{"formula": "BaPd4Ag8", "sg": "I4/mmm", "xc": "r2SCAN", "reflectivity (450 nm) [%]": 48, "reflectivity (550 nm) [%]": 51, "reflectivity (633 nm) [%]": 57, "reflectivity (650 nm) [%]": 58}
{"formula": "strontium magnesium gold germanide (SrMg2AuGe)", "sg": "I4mm", "xc": "r2SCAN", "reflectivity (450 nm) [%]": 58, "reflectivity (550 nm) [%]": 55, "reflectivity (633 nm) [%]": 49, "reflectivity (650 nm) [%]": 48}
{"formula": "Mn-Pd-Zn-Ga compound MnPdZnGa", "sg": "F-43m", "xc": "r2SCAN", "reflectivity (450 nm) [%]": 36, "reflectivity (550 nm) [%]": 37, "reflectivity (633 nm) [%]": 52, "reflectivity (650 nm) [%]": 53}
{"formula": "lanthanum rhodium germanide (La5Rh2Ge5)", "sg": "C2/m", "xc": "r2SCAN", "reflectivity (450 nm) [%]": 47, "reflectivity (550 nm) [%]": 46, "reflectivity (633 nm) [%]": 45, "reflectivity (650 nm) [%]": 46}
{"formula": "barium scandium phosphide (BaSc2P2)", "sg": "I4/mmm", "xc": "r2SCAN+rVV10", "reflectivity (450 nm) [%]": 31, "reflectivity (550 nm) [%]": 27, "reflectivity (633 nm) [%]": 26, "reflectivity (650 nm) [%]": 25}
{"formula": "CaLa4Y3S8", "sg": "R-3m", "xc": "r2SCAN", "reflectivity (450 nm) [%]": 21, "reflectivity (550 nm) [%]": 33, "reflectivity (633 nm) [%]": 60, "reflectivity (650 nm) [%]": 65}
{"formula": "Cr-Fe-Rh compound CrFe4Rh5", "sg": "P4/mmm", "xc": "r2SCAN", "reflectivity (450 nm) [%]": 60, "reflectivity (550 nm) [%]": 60, "reflectivity (633 nm) [%]": 60, "reflectivity (650 nm) [%]": 60}
{"formula": "Zr4In2CP", "sg": "P-3m1", "xc": "r2SCAN", "reflectivity (450 nm) [%]": 50, "reflectivity (550 nm) [%]": 51, "reflectivity (633 nm) [%]": 50, "reflectivity (650 nm) [%]": 51}
{"formula": "Ti2Co2Pt2ZnAl", "sg": "P-4m2", "xc": "r2SCAN", "reflectivity (450 nm) [%]": 53, "reflectivity (550 nm) [%]": 52, "reflectivity (633 nm) [%]": 51, "reflectivity (650 nm) [%]": 50}
{"formula": "nickel copper antimonide (NiCuSb2)", "sg": "P-3m1", "xc": "r2SCAN", "reflectivity (450 nm) [%]": 57, "reflectivity (550 nm) [%]": 66, "reflectivity (633 nm) [%]": 72, "reflectivity (650 nm) [%]": 72}
{"formula": "Yb-Pt-Sn compound YbPtSn", "sg": "P-62m", "xc": "r2SCAN", "reflectivity (450 nm) [%]": 51, "reflectivity (550 nm) [%]": 43, "reflectivity (633 nm) [%]": 53, "reflectivity (650 nm) [%]": 53}
{"formula": "Y-Ni-Cu compound Y2Ni2Cu", "sg": "Immm", "xc": "r2SCAN", "reflectivity (450 nm) [%]": 58, "reflectivity (550 nm) [%]": 54, "reflectivity (633 nm) [%]": 54, "reflectivity (650 nm) [%]": 53}
{"formula": "titanium gallium silicide (Ti2GaSi)", "sg": "Amm2", "xc": "r2SCAN", "reflectivity (450 nm) [%]": 48, "reflectivity (550 nm) [%]": 50, "reflectivity (633 nm) [%]": 53, "reflectivity (650 nm) [%]": 52}
{"formula": "Ba-Zn-Ga compound Ba3ZnGa", "sg": "Cmcm", "xc": "r2SCAN+rVV10", "reflectivity (450 nm) [%]": 60, "reflectivity (550 nm) [%]": 62, "reflectivity (633 nm) [%]": 61, "reflectivity (650 nm) [%]": 61}
{"formula": "BiSbAs", "sg": "Cm", "xc": "r2SCAN+rVV10", "reflectivity (450 nm) [%]": 74, "reflectivity (550 nm) [%]": 68, "reflectivity (633 nm) [%]": 65, "reflectivity (650 nm) [%]": 65}
{"formula": "Re2N", "sg": "P63/mmc", "xc": "r2SCAN", "reflectivity (450 nm) [%]": 52, "reflectivity (550 nm) [%]": 55, "reflectivity (633 nm) [%]": 55, "reflectivity (650 nm) [%]": 55}
{"formula": "Y2MgTiN", "sg": "P4/mmm", "xc": "r2SCAN", "reflectivity (450 nm) [%]": 47, "reflectivity (550 nm) [%]": 45, "reflectivity (633 nm) [%]": 45, "reflectivity (650 nm) [%]": 45}
{"formula": "Mg-Ag-Bi compound Mg2Ag2Bi", "sg": "P4/mbm", "xc": "r2SCAN", "reflectivity (450 nm) [%]": 75, "reflectivity (550 nm) [%]": 79, "reflectivity (633 nm) [%]": 77, "reflectivity (650 nm) [%]": 76}
{"formula": "scandium zirconium boride (ScZrB24)", "sg": "R-3m", "xc": "r2SCAN", "reflectivity (450 nm) [%]": 36, "reflectivity (550 nm) [%]": 28, "reflectivity (633 nm) [%]": 18, "reflectivity (650 nm) [%]": 15}
{"formula": "Ti3PO2", "sg": "P-3m1", "xc": "r2SCAN", "reflectivity (450 nm) [%]": 56, "reflectivity (550 nm) [%]": 65, "reflectivity (633 nm) [%]": 69, "reflectivity (650 nm) [%]": 69}
{"formula": "Ta-Ru-Rh compound Ta2RuRh", "sg": "I4/mmm", "xc": "r2SCAN", "reflectivity (450 nm) [%]": 59, "reflectivity (550 nm) [%]": 54, "reflectivity (633 nm) [%]": 52, "reflectivity (650 nm) [%]": 51}
{"formula": "La4BBrCl4", "sg": "C2/m", "xc": "r2SCAN+rVV10", "reflectivity (450 nm) [%]": 15, "reflectivity (550 nm) [%]": 18, "reflectivity (633 nm) [%]": 18, "reflectivity (650 nm) [%]": 18}
{"formula": "La5MgZn4", "sg": "P4/mmm", "xc": "r2SCAN", "reflectivity (450 nm) [%]": 63, "reflectivity (550 nm) [%]": 62, "reflectivity (633 nm) [%]": 60, "reflectivity (650 nm) [%]": 59}
{"formula": "YZnSi", "sg": "I41md", "xc": "r2SCAN", "reflectivity (450 nm) [%]": 41, "reflectivity (550 nm) [%]": 40, "reflectivity (633 nm) [%]": 41, "reflectivity (650 nm) [%]": 40}